Simulation summary

Within r²SCAN+rVV10, Y6InAs2Se3 (C2/m) (remark: metallic, and in good metals electrons carry most of the heat) is found to have a K/G of 1.62, a v$_{l}$ of 4.89 km s⁻¹, a transverse elastic wave velocity v$_{t}$ of 2.84 km s⁻¹, a mean sound velocity v$_{m}$ of 3.15 km s⁻¹, a θ$_{Debye}$ of 321 K and a glass limit of κ$_{lat}$ of 0.69 W/(m·K).
Within PBEsol, monoclinic Al$_{3}$As$_{2}$InN$_{2}$ (Cm) is found to have a volume per atom of 17.3 Å³/atom.
Within r²SCAN, the (001) surface of tetragonal PdPtSi$_{2}$Y (P4/nmm) (Pt termination above 2 Si and, on the other side, Y termination above Si) is found to have a mean E$_{surf}$ of 1.89 J/m² and a tensile surface stress averaged over both faces and all in-plane directions of 1.3 N/m.
Within r²SCAN, tetragonal CLa$_{2}$MgRu (P4/mmm) is found to have a DOS(E$_{F}$) of 0.52 per eV per atom.
Within r²SCAN+U, trirutile-type nickel tantalate is found to have an abs(C$_{Q}$) for Ta of 677 MHz and a frequency of the uppermost Ta NQR line of 132 MHz.
Within r²SCAN+U, the (110) surface of monoclinic Mo$_{2}$Ni$_{3}$O$_{11}$Te (C2/m) (O termination above Ni, O (out of MoO$_{2}$), MoO (out of MoO$_{2}$), O and O) is found to have a surface energy γ of 0.72 J/m².
Within non-SCC DFTB (tight binding), w-boron nitride (+3.38% shear, axes [1$\bar{1}$00] and [11$\bar{2}$0]) is found to have a min. optical phonon freq. at Γ (imag. as negative) of 461.1 cm^-1.
K2ZrAs2O6 (P-3m1) was studied in r²SCAN shifted to the HSE06 gap, where its static index of refraction (electronic only) equals 1.80, its optical permittivity ε$_{opt}$ equals 3.24, its optical constant n at 589 nm equals 1.84, its long-wavelength birefringence equals 0.109, its birefringence (λ = 589 nm) equals 0.121 and its ν$_{d}$ equals 29.
Within r²SCAN+rVV10, LiZnP(110) (F$\bar{4}$3m) with a NiS(02$\bar{2}$1) (R3m) overlayer is found to have a smallest cross-interface atomic separation of 2.27 Å and an interfacial dipole energy of 1.60 eV.
Within B1WC, monoclinic SSe$_{3}$SnZr (Cm) is found to have a calculated energy gap of 1.18 eV.
trigonal B$_{2}$NP (P3m1) was studied in N12 (remark: doubtful), where its mean clamped-ion dielectric constant equals 7.938 and its directionally averaged long-wavelength refractive index equals 2.817.
Within HSE06, Bi2(SO4)3 (C2/c) is found to have a calculated energy gap of 5.74 eV.
Hf4PtAg (P4/mmm) was studied in r²SCAN, where its calculated energy gap equals 0.00 eV.
Within r²SCAN, monoclinic Pd$_{2}$SnY (P2$_{1}$/m) is found to have an elastic stiffness C44 of 51.9 GPa, an elastic stiffness C55 of 22.9 GPa, an elastic stiffness C66 of 26.6 GPa, an elastic stiffness C15 of 27.2 GPa, an elastic stiffness C25 of 1.4 GPa and an elastic stiffness C35 of 19.4 GPa.
Within r²SCAN, the (0001) surface of Zr3PS4 (R-3m) is found to have a surface energy γ of 0.04 J/m².
Electron carriers in monoclinic F$_{8}$In$_{2}$Zn$_{3}$ (C2/m) was studied in r²SCAN + SOC, where its S (600 K, doping 1e+18 cm⁻³) equals -670 μV/K, its S (600 K, doping 1e+19 cm⁻³) equals -472 μV/K, its S (600 K, doping 1e+20 cm⁻³) equals -279 μV/K and its S (600 K, doping 1e+21 cm⁻³) equals -113 μV/K.